tetragonal CaMg3In4 (#123) was studied in r²SCAN, where its absorptive part of the interband relative permittivity at 3 eV equals 9.7 and its absorptive part of the interband relative permittivity at 5 eV equals 2.2.